Computed values

At the r2SCAN meta-GGA level, Sr₄AlGa₃Si₄H₄ (P3m1) shows a hole mass (harmonic mean over directions) of 0.786 m_e and an energy of mixing from SrAlSiH and SrGaSiH in the P3m1 structure of 1.569 meV/atom. At the WC level, KNbO₂ (P6₃/mmc) shows a hole mass (harmonic mean over directions) of 0.529 m_e. At the r2SCAN+D4 level, LaAlO₃ (lanthanum aluminate) (Imma) (+1.2% biaxial strain in the (001) plane) (remark: doubtful) shows a hole mass (harmonic mean over directions) of 1.689 m_e. According to DFT (PBE), O3-NaCoO2 (R-3m) has a hole mass (harmonic mean over directions) of 3.764 m_e. According to DFT-LDA, cesium silver antimony chloride double perovskite (at 6 GPa) has a hole mass (harmonic mean over directions) of 0.304 m_e. At the DFT-LDA level, B₂NP (P6̄m2) shows a hole mass (harmonic mean over directions) of 0.097 m_e. According to DFT (PBEsol), B₄AsN₃ (P4̄3m) has a hole mass (harmonic mean over directions) of 0.377 m_e, a shear modulus (Hill average) of 236.7 GPa, a Young's modulus (Hill average) of 549.4 GPa, a highest zone-centre vibration of the computed cell of 1139 cm⁻¹, an energy of mixing from BN and BAs in the F-43m structure of 671.8 meV/atom and a Poisson's ratio (Hill average) of 0.160. At the PBE+SOC level, antifluorite lithium selenide (+0.5% biaxial strain in the (001) plane) shows a hole mass (harmonic mean over directions) of 0.564 m_e. According to TASK, cubic antiperovskite Ca₃NSb (-0.8% uniaxial strain along [001]) has a hole mass (harmonic mean over directions) of 0.265 m_e. According to PBE+D4, MgLi₂O₂ (P3̄m1) has a hole mass (harmonic mean over directions) of 1.248 m_e, a shear modulus (Hill average) of 85.48 GPa, a Young's modulus (Hill average) of 203.9 GPa, an elastic constant C11 of 235.5 GPa and an elastic constant C12 of 64.21 GPa. According to DFT-LDA, rock-salt cesium hydride has a hole mass (harmonic mean over directions) of 0.528 m_e, a shear modulus (Hill average) of 8.00 GPa, a Young's modulus (Hill average) of 19.64 GPa, an elastic constant C11 of 34.07 GPa, an elastic constant C12 of 1.00 GPa and an elastic constant C44 of 4.69 GPa. According to DFT-LDA, Bi2Sb2Se3STe2 (Cm) (remark: doubtful) has a hole mass (harmonic mean over directions) of 0.125 m_e.